GGA-PBEsol predicts that ZnAg2GeSe4 [Pmn2_1, No. 31] has a volume of the conventional unit cell of 387.2 Å³ and a number of formula units Z of 2.
GGA-PBEsol gives NaCl-type LaTe a volume of the conventional unit cell (8 atoms) of 260.4 Å³.
OFR2 gives Pd3NiSb4 [P2/m, No. 10] a volume of the conventional unit cell of 155.4 Å³ and a number of formula units Z of 1.
GGA-PBEsol gives AgWK2I6 [Fm-3m, No. 225] a volume of the conventional unit cell of 1449 Å³ and a number of atoms in the cell of 40.
r²SCAN predicts that Y3Ir2Pd [P4/mmm] has a volume of the conventional unit cell of 122.5 Å³ and a number of atoms in the cell of 6.
PET-OMat-S (machine-learned potential) gives PbGe3Te4 [Cm, No. 8] a volume of the conventional unit cell of 486.7 Å³ and a number of atoms in the cell of 16.
SevenNet-l3i5 (machine-learned potential) gives OsUB4 [Cmmm, No. 65] a volume of the conventional unit cell of 244.9 Å³ and a number of atoms in the cell of 24.
r²SCAN gives OsNaKF6 [P312, No. 149] a volume of the conventional unit cell (9 atoms) of 153.4 Å³.
r²SCAN gives AlGaInYP4 [Pm, No. 6] a volume of the conventional unit cell (Z = 1) of 193.4 Å³.
PET-MAD-S 1.6 (machine-learned potential) predicts that PdRu3Sc4 [I4_1/amd, No. 141] has a volume of the conventional unit cell (Z = 4) of 530.4 Å³.
rev-vdW-DF2 predicts that Ga2Al2SSe5 [Cm, No. 8] has a volume of the conventional unit cell of 446.1 Å³ and a number of formula units Z of 2.
r²SCAN gives Rh3La4Si [Pmm2, No. 25] a volume of the conventional unit cell (Z = 1) of 195.4 Å³.